Q: What does a learned potential, on a structure that the potential relaxed and DFT didn't give for AlTi₄Mo₁₆S₃₂ (P4̄3m)?
A: The mean atomic volume of the structure optimised with a machine-learned potential and not with DFT is 17.90 A^3/atom, the E_f (MLIP energy and geometry, not DFT-relaxed) is -0.904 eV per atom and the MLP-predicted formation energy with respect to competing phases for a structure relaxed by the MLP only, without DFT is 117 meV/atom.